We ran DFT (r2SCAN) on Al₂CCoZr₃ (Fd3̄m, No. 227) and found that its shear modulus μ is 105 GPa, its Young modulus is 259 GPa, its lateral contraction ratio ν is 0.23, its density is 6.00 g/cc, its bulk modulus of elasticity is 160 GPa and its universal anisotropy factor A_U is 0.00.
When FeZrTaO6 (P42nm) is calculated with r2SCAN+U, the shear modulus μ is 100 GPa, the Young modulus is 261 GPa, the lateral contraction ratio ν is 0.30, the density is 6.67 g/cc, the bulk modulus of elasticity is 213 GPa and the universal anisotropy factor A_U is 1.3.